Simulation summary

Q: What does r2SCAN+rVV10 give for Au on the Cu site (AuCu) in CuC4NH3I in P-1 (substituted fraction x = 1/4) (remark: doubtful: it includes the strain energy of another functional's geometry)?
A: The substitution energy E_sub is 0.79 eV.

Task: estimate the r²SCAN result for MnNi6Sn in P-6m2.
Answer: Im ε_inter at ħω = 0.5 eV 63, Im ε_inter at ħω = 0.75 eV 45, Im ε_inter at ħω = 1 eV 49, Im ε_inter at ħω = 1.25 eV 34, Im ε_inter at ħω = 1.5 eV 29 and Im ε_inter at ħω = 2 eV 21